Calculated properties

r2SCAN predicts that LiMn2F6 (C2) has a volume of the unit cell (Z = 2) of 201.6 Å³ and a volume per atom of 11.20 Å³.